crystal & space group & functional & correction by diffusion Monte Carlo to the cohesive energy [eV per atom] \\
\hline
ZrBaN$_2$ & P4/nmm, tetragonal & diffusion Monte Carlo on cohesion (with LDA's fixed nodes, against r2SCAN) & 0.01 \\